DFT results

Within an optimally tuned hybrid (PBE-based, with a spin-orbit correction), CuCd₂AlS₄ [I-4, no. 82] is found to have a calculated difference between the minimum direct gap and the fundamental gap with the optimally tuned hybrid functional of 0.00 eV.
zinc aluminate spinel [Fd-3m, no. 227] was studied in an optimally tuned hybrid (PBE-based, with a spin-orbit correction), where its calculated difference between the minimum direct gap and the fundamental gap with the optimally tuned hybrid functional equals 0.00 eV.